First-principles data

With DFT (LDA), we obtain for LaIn3 [Pm-3m] (+1.5% uniaxial strain along [110]) a calculated band-gap energy of 0.00 eV. As measured, unstrained LaIn3 (AuCu3 type, Pm-3m) has a band gap of 0 eV (a metal, no gap).

Calculations on zinc-blende ZnS [F-43m] (at 2.5 GPa) with GW (G0W0@PBEsol) yield a calculated band-gap energy of 3.50 eV. In the lab, ZnS (sphalerite, F-43m) at ambient pressure shows a band gap of 3.6 eV (at Γ).

With hybrid DFT (HSE06), we obtain for Cs2PtCl4F [P4/mmm] a calculated band-gap energy of 1.78 eV.

Calculations on B₂NAs [P4̄m2] ((001) in-plane biaxial strain of +2%) with DFT-PBEsol yield a calculated band-gap energy of 0.00 eV.

Calculations on ordered Nb₀.₅Ta₀.₅O₂ [Cm] with DFT-PBE yield a calculated band-gap energy of 0.00 eV.

Calculations on zinc-blende AlP (under uniaxial strain of +1% in the [111] direction) with B3LYP yield a calculated band-gap energy of 2.94 eV. As measured, unstrained AlP (zincblende, F-43m) has a band gap of 2.45 eV (298 K, indirect).

With r2SCAN+rVV10, we obtain for orthorhombic BiSbSe3 [Pnma] a calculated band-gap energy of 1.07 eV.

Calculations on zinc-blende BP (applied [110]–[001] shear of +2.25%) with HSEsol yield a calculated band-gap energy of 1.77 eV. Measurements on unstrained BP (zinc blende, F-43m) find a band gap of 2.0 eV.